## BaIr$_2$Ga$_9$ (P6/mmm)
r²SCAN results
unit cell volume (Z = 1): 230.4 Å³

## Mn6WCr (Amm2)
r²SCAN results
remark: doubtful
unit cell volume: 210.3 Å³
number of atoms in the cell: 16
volume per atom: 13.15 Å³

## SbB$_2$NAs$_2$ (Imm2)
GAM results
conventional cell volume (12 atoms): 195.2 Å³

## rock-salt ZrN (Fm-3m)
GGA-PBE results
cell volume (8 atoms): 97.37 Å³

## In$_2$NAs (P3m1)
PET-MAD-S 1.6 (machine-learned potential) results
volume of the conventional unit cell (4 atoms): 85.73 Å³

## MgZnS2 (Pnma)
PET-OMat-S (machine-learned potential) results
conventional cell volume: 328.4 Å³
number of formula units Z: 4

## ZrCoZn$_2$ (Pmmn)
r²SCAN results
unit-cell volume (8 atoms): 121.8 Å³

## Cr3Mn2ZnSi9 (C2)
r²SCAN results
unit cell volume (90 atoms): 1040 Å³
volume per atom: 11.55 Å³

## AgIF$_6$ (Fm$\bar{3}$m)
r²SCAN results
volume of the conventional unit cell: 682.9 Å³
number of formula units Z: 4
volume per atom: 21.34 Å³

## CaTl$_3$ (Pm$\bar{3}$m)
r²SCAN results
cell volume V (4 atoms): 112.3 Å³

## Ga$_2$TeS (P6$_3$mc)
DFT-LDA results
unit cell volume (8 atoms): 198.0 Å³

## cubic antiperovskite potassium auride oxide
GGA-PBEsol results
unit cell volume (5 atoms): 138.8 Å³